KH4WNS4 in I-4 by optPBE-vdW → unit cell volume (22 atoms) 445.4 Å³
Li4IrAuIn2 in P-6m2 by mBEEF → unit cell volume (8 atoms) 140.1 Å³, volume per atom 17.52 Å³
α-tin monosulfide in Pnma by LAK → unit cell volume (Z = 4) 229.7 Å³
TlPbLaCl6 in Imm2 by r2SCAN+rVV10 → unit cell volume 520.0 Å³, number of formula units Z 2, volume per atom 28.89 Å³
Li3Ni2OsO6 in C2/m by r2SCAN+U → unit cell volume (24 atoms) 219.6 Å³
BaGaGeH in P3m1 by MS2 → unit cell volume 84.47 Å³, number of atoms in the cell 4, volume per atom 21.12 Å³
LuAlSi in Cmcm by DFT (PBE) → unit cell volume (Z = 4) 223.2 Å³
B3P2Sb in I-4m2 by DFT (PBEsol) → unit cell volume 161.7 Å³, number of formula units Z 2, volume per atom 13.48 Å³